Simulation summary

At the GFN1-xTB (tight binding) level, In4NP3 [R3m] shows a lowest optical phonon at the zone centre (negative if imaginary) of 35.56 cm⁻¹.